r²SCAN run on 3C-barium ruthenate finished: plasma frequency = 4.22 eV, rms Fermi velocity = 6.00 ×10⁵ m/s, resistivity times mean free path = 16.7 ×10⁻¹⁶ Ω m², spin polarisation of current = -38 %
r²SCAN run on Ag2CaSrZn2 in P-3m1, #164 finished: plasma frequency = 5.39 eV, rms Fermi velocity = 7.09 ×10⁵ m/s, resistivity times mean free path = 13.4 ×10⁻¹⁶ Ω m², lowest plasma frequency = 3.06 eV, highest plasma frequency = 6.23 eV, resistivity times mean free path along best axis = 10.4 ×10⁻¹⁶ Ω m²
r²SCAN run on In5La3Pd in P-62m, #189 finished: plasma frequency = 2.11 eV, rms Fermi velocity = 3.36 ×10⁵ m/s, resistivity times mean free path = 40.4 ×10⁻¹⁶ Ω m², lowest plasma frequency = 2.04 eV, highest plasma frequency = 2.15 eV, resistivity times mean free path along best axis = 37.6 ×10⁻¹⁶ Ω m²
r²SCAN run on TiIrPtZn in I-4m2 finished: plasma frequency = 5.24 eV, rms Fermi velocity = 6.92 ×10⁵ m/s, resistivity times mean free path = 12.8 ×10⁻¹⁶ Ω m², lowest plasma frequency = 2.88 eV, highest plasma frequency = 8.10 eV, resistivity times mean free path along best axis = 5.47 ×10⁻¹⁶ Ω m²
r2SCAN+rVV10 run on Ag2GeSbSe4 in Pmn21, #31 finished: plasma frequency = 3.60 eV, rms Fermi velocity = 5.10 ×10⁵ m/s, resistivity times mean free path = 20.3 ×10⁻¹⁶ Ω m², lowest plasma frequency = 3.35 eV, highest plasma frequency = 4.06 eV, resistivity times mean free path along best axis = 17.4 ×10⁻¹⁶ Ω m²
r²SCAN run on Fe4Pd5Au in P4/mmm finished: plasma frequency = 6.42 eV, rms Fermi velocity = 5.88 ×10⁵ m/s, resistivity times mean free path = 8.87 ×10⁻¹⁶ Ω m², lowest plasma frequency = 6.05 eV, highest plasma frequency = 6.59 eV, resistivity times mean free path along best axis = 7.38 ×10⁻¹⁶ Ω m²
r²SCAN run on AmP3Zn3 in Cmcm, #63 finished: plasma frequency = 2.06 eV, rms Fermi velocity = 2.80 ×10⁵ m/s, resistivity times mean free path = 36.2 ×10⁻¹⁶ Ω m², lowest plasma frequency = 0.30 eV, highest plasma frequency = 2.55 eV, resistivity times mean free path along best axis = 23.8 ×10⁻¹⁶ Ω m²
r²SCAN run on Ga4InLa2Zn3 in P-4m2, #115 finished: plasma frequency = 3.98 eV, rms Fermi velocity = 6.55 ×10⁵ m/s, resistivity times mean free path = 23.2 ×10⁻¹⁶ Ω m², lowest plasma frequency = 2.59 eV, highest plasma frequency = 4.52 eV, resistivity times mean free path along best axis = 19.3 ×10⁻¹⁶ Ω m²
r²SCAN run on AsGaV6 in Pm-3, #200 finished: plasma frequency = 3.38 eV, rms Fermi velocity = 2.13 ×10⁵ m/s, resistivity times mean free path = 10.0 ×10⁻¹⁶ Ω m², spin polarisation of current = -14 %
r²SCAN run on HfTa5 in Cmmm finished: plasma frequency = 6.31 eV, rms Fermi velocity = 4.70 ×10⁵ m/s, resistivity times mean free path = 6.20 ×10⁻¹⁶ Ω m², lowest plasma frequency = 5.34 eV, highest plasma frequency = 7.42 eV, resistivity times mean free path along best axis = 4.42 ×10⁻¹⁶ Ω m²
r²SCAN run on DyPd2Ge2 in I4/mmm finished: plasma frequency = 5.51 eV, rms Fermi velocity = 6.89 ×10⁵ m/s, resistivity times mean free path = 11.5 ×10⁻¹⁶ Ω m², lowest plasma frequency = 4.66 eV, highest plasma frequency = 6.91 eV, resistivity times mean free path along best axis = 7.77 ×10⁻¹⁶ Ω m²
r²SCAN run on BaMg2AgGa in I4mm finished: plasma frequency = 3.61 eV, rms Fermi velocity = 4.33 ×10⁵ m/s, resistivity times mean free path = 20.4 ×10⁻¹⁶ Ω m², lowest plasma frequency = 3.25 eV, highest plasma frequency = 4.23 eV, resistivity times mean free path along best axis = 20.1 ×10⁻¹⁶ Ω m²
r²SCAN run on CoGa3Pt12 in P4/mmm, #123 finished: plasma frequency = 4.26 eV, rms Fermi velocity = 3.79 ×10⁵ m/s, resistivity times mean free path = 11.0 ×10⁻¹⁶ Ω m², lowest plasma frequency = 3.57 eV, highest plasma frequency = 4.56 eV, resistivity times mean free path along best axis = 9.65 ×10⁻¹⁶ Ω m²
r²SCAN run on MgPdZn2 in I4/mmm, #139 finished: plasma frequency = 6.87 eV, rms Fermi velocity = 11.5 ×10⁵ m/s, resistivity times mean free path = 12.3 ×10⁻¹⁶ Ω m², lowest plasma frequency = 5.21 eV, highest plasma frequency = 7.56 eV, resistivity times mean free path along best axis = 10.7 ×10⁻¹⁶ Ω m²
r²SCAN run on CrNi2Pt3 in Cmmm, #65 finished: plasma frequency = 2.82 eV, rms Fermi velocity = 2.05 ×10⁵ m/s, resistivity times mean free path = 14.9 ×10⁻¹⁶ Ω m², lowest plasma frequency = 2.12 eV, highest plasma frequency = 3.21 eV, resistivity times mean free path along best axis = 12.3 ×10⁻¹⁶ Ω m²
r²SCAN run on Mn7Ta6 in R-3m, #166 finished: plasma frequency = 1.57 eV, rms Fermi velocity = 1.34 ×10⁵ m/s, resistivity times mean free path = 29.1 ×10⁻¹⁶ Ω m², lowest plasma frequency = 1.55 eV, highest plasma frequency = 1.61 eV, resistivity times mean free path along best axis = 27.7 ×10⁻¹⁶ Ω m²
r²SCAN run on As2GaSe3Y6 in C2/m, #12 finished: plasma frequency = 3.03 eV, rms Fermi velocity = 5.71 ×10⁵ m/s, resistivity times mean free path = 32.6 ×10⁻¹⁶ Ω m², lowest plasma frequency = 2.77 eV, highest plasma frequency = 3.18 eV, resistivity times mean free path along best axis = 29.0 ×10⁻¹⁶ Ω m²
r²SCAN run on RuSn4Zn in I4/mcm, #140 finished: plasma frequency = 2.16 eV, rms Fermi velocity = 3.86 ×10⁵ m/s, resistivity times mean free path = 47.7 ×10⁻¹⁶ Ω m², lowest plasma frequency = 1.80 eV, highest plasma frequency = 2.75 eV, resistivity times mean free path along best axis = 30.4 ×10⁻¹⁶ Ω m²
r²SCAN run on GaMgPr in P-62m, #189 finished: plasma frequency = 1.07 eV, rms Fermi velocity = 3.22 ×10⁵ m/s, resistivity times mean free path = 151 ×10⁻¹⁶ Ω m², lowest plasma frequency = 0.82 eV, highest plasma frequency = 1.44 eV, resistivity times mean free path along best axis = 87.6 ×10⁻¹⁶ Ω m²
r²SCAN run on LuNi4Sc in F-43m, #216 finished: plasma frequency = 3.32 eV, rms Fermi velocity = 3.12 ×10⁵ m/s, resistivity times mean free path = 15.3 ×10⁻¹⁶ Ω m²
r²SCAN run on Ba2Ge3Si4Sr3 in P-62m, #189 finished: plasma frequency = 2.28 eV, rms Fermi velocity = 4.82 ×10⁵ m/s, resistivity times mean free path = 47.5 ×10⁻¹⁶ Ω m², lowest plasma frequency = 0.81 eV, highest plasma frequency = 3.77 eV, resistivity times mean free path along best axis = 17.8 ×10⁻¹⁶ Ω m²
r²SCAN run on Ag3CuHf2 in P4mm, #99 finished: plasma frequency = 3.47 eV, rms Fermi velocity = 5.24 ×10⁵ m/s, resistivity times mean free path = 22.1 ×10⁻¹⁶ Ω m², lowest plasma frequency = 2.84 eV, highest plasma frequency = 3.74 eV, resistivity times mean free path along best axis = 19.1 ×10⁻¹⁶ Ω m²
r²SCAN run on Ga5Pt2Sr in Immm, #71 finished: plasma frequency = 5.01 eV, rms Fermi velocity = 8.40 ×10⁵ m/s, resistivity times mean free path = 17.8 ×10⁻¹⁶ Ω m², lowest plasma frequency = 4.25 eV, highest plasma frequency = 5.61 eV, resistivity times mean free path along best axis = 14.5 ×10⁻¹⁶ Ω m²
r²SCAN run on Hf3Au5 in P4/mmm finished: plasma frequency = 2.77 eV, rms Fermi velocity = 3.51 ×10⁵ m/s, resistivity times mean free path = 24.4 ×10⁻¹⁶ Ω m², lowest plasma frequency = 1.72 eV, highest plasma frequency = 3.17 eV, resistivity times mean free path along best axis = 19.2 ×10⁻¹⁶ Ω m²
r²SCAN run on Pt3WZn2 in P4/mmm, #123 finished: plasma frequency = 5.96 eV, rms Fermi velocity = 7.06 ×10⁵ m/s, resistivity times mean free path = 10.9 ×10⁻¹⁶ Ω m², lowest plasma frequency = 5.67 eV, highest plasma frequency = 6.09 eV, resistivity times mean free path along best axis = 10.6 ×10⁻¹⁶ Ω m²
r²SCAN run on Cu2FePd5 in Fmm2, #42 finished: plasma frequency = 4.41 eV, rms Fermi velocity = 4.39 ×10⁵ m/s, resistivity times mean free path = 13.7 ×10⁻¹⁶ Ω m², lowest plasma frequency = 3.94 eV, highest plasma frequency = 4.80 eV, resistivity times mean free path along best axis = 11.6 ×10⁻¹⁶ Ω m²
r²SCAN run on ScSi2Y2 in Immm, #71 finished: plasma frequency = 2.08 eV, rms Fermi velocity = 2.94 ×10⁵ m/s, resistivity times mean free path = 38.9 ×10⁻¹⁶ Ω m², lowest plasma frequency = 1.22 eV, highest plasma frequency = 2.98 eV, resistivity times mean free path along best axis = 22.4 ×10⁻¹⁶ Ω m²
r²SCAN run on MgZr3 in Pmmn, #59 finished: plasma frequency = 2.19 eV, rms Fermi velocity = 2.27 ×10⁵ m/s, resistivity times mean free path = 25.2 ×10⁻¹⁶ Ω m², lowest plasma frequency = 2.05 eV, highest plasma frequency = 2.42 eV, resistivity times mean free path along best axis = 21.9 ×10⁻¹⁶ Ω m²
r2SCAN+U run on NaCuPtO4 in C2/m finished: plasma frequency = 1.40 eV, rms Fermi velocity = 1.90 ×10⁵ m/s, resistivity times mean free path = 54.2 ×10⁻¹⁶ Ω m², lowest plasma frequency = 0.04 eV, highest plasma frequency = 2.38 eV, resistivity times mean free path along best axis = 19.6 ×10⁻¹⁶ Ω m²
r²SCAN run on Co2CuNi in R-3m, #166 finished: plasma frequency = 7.01 eV, rms Fermi velocity = 4.98 ×10⁵ m/s, resistivity times mean free path = 6.39 ×10⁻¹⁶ Ω m², lowest plasma frequency = 6.06 eV, highest plasma frequency = 7.44 eV, resistivity times mean free path along best axis = 5.37 ×10⁻¹⁶ Ω m²
r²SCAN run on In3N3Nb2Sc4 in C2/c, #15 finished: plasma frequency = 2.65 eV, rms Fermi velocity = 4.29 ×10⁵ m/s, resistivity times mean free path = 32.4 ×10⁻¹⁶ Ω m², lowest plasma frequency = 1.08 eV, highest plasma frequency = 3.25 eV, resistivity times mean free path along best axis = 22.2 ×10⁻¹⁶ Ω m²
r²SCAN run on NiIn3 in Pnma finished: plasma frequency = 5.11 eV, rms Fermi velocity = 7.63 ×10⁵ m/s, resistivity times mean free path = 15.2 ×10⁻¹⁶ Ω m², lowest plasma frequency = 4.75 eV, highest plasma frequency = 5.51 eV, resistivity times mean free path along best axis = 12.9 ×10⁻¹⁶ Ω m²